Calculated properties

Compound	Symmetry	Theory	Effective mass of holes at 5° to the b-axis [m_e]	Effective mass of holes at 21° to the bc-plane normal [m_e]	Effective mass of holes at an angle of 15° to [10−1] [m_e]
triclinic C10H9AuBrNS	#2	r2SCAN+rVV10	2.0	6.5	16